Calculated properties

Au3Ge2 (space group Cmcm) | r²SCAN | absorption of a small sphere in water (400 to 700 nm) 12 μm²/μm³ | absorption of a small sphere in water (700 to 1350 nm) 2.5 μm²/μm³
Ni7Sc (space group Fm-3m) | r²SCAN | absorption of a small sphere in water (400 to 700 nm) 18 μm²/μm³ | absorption of a small sphere in water (700 to 1350 nm) 4.0 μm²/μm³
Hg19Cs5 (space group I4/m) | r²SCAN | absorption of a small sphere in water (400 to 700 nm) 16 μm²/μm³ | absorption of a small sphere in water (700 to 1350 nm) 9.4 μm²/μm³
Hf2Zr2Ni2In5 (space group P2/m) | r²SCAN | absorption of a small sphere in water (400 to 700 nm) 13 μm²/μm³ | absorption of a small sphere in water (700 to 1350 nm) 4.6 μm²/μm³
SnGaIr2La (space group P4/nmm) | r²SCAN | absorption of a small sphere in water (400 to 700 nm) 16 μm²/μm³ | absorption of a small sphere in water (700 to 1350 nm) 5.6 μm²/μm³
Ir2Ca (space group P6_3/mmc) | r²SCAN | absorption of a small sphere in water (400 to 700 nm) 13 μm²/μm³ | absorption of a small sphere in water (700 to 1350 nm) 3.6 μm²/μm³
Hf2Si (space group P6_3/mmc) | r²SCAN | absorption of a small sphere in water (400 to 700 nm) 12 μm²/μm³ | absorption of a small sphere in water (700 to 1350 nm) 4.2 μm²/μm³
Ag2SrTeSe4 (space group Imma) | r2SCAN+rVV10 | absorption of a small sphere in water (400 to 700 nm) 22 μm²/μm³ | absorption of a small sphere in water (700 to 1350 nm) 3.5 μm²/μm³
Sr2Bi3 (space group Pnna) | r2SCAN+rVV10 | absorption of a small sphere in water (400 to 700 nm) 18 μm²/μm³ | absorption of a small sphere in water (700 to 1350 nm) 6.4 μm²/μm³
Ag2CuPt3 (space group P-3m1) | r²SCAN | absorption of a small sphere in water (400 to 700 nm) 20 μm²/μm³ | absorption of a small sphere in water (700 to 1350 nm) 3.7 μm²/μm³
La7Ga3N2 (space group Cmmm) | r²SCAN | absorption of a small sphere in water (400 to 700 nm) 22 μm²/μm³ | absorption of a small sphere in water (700 to 1350 nm) 4.8 μm²/μm³
Cu4Pd8Y (space group I4/mmm) | r²SCAN | absorption of a small sphere in water (400 to 700 nm) 15 μm²/μm³ | absorption of a small sphere in water (700 to 1350 nm) 5.2 μm²/μm³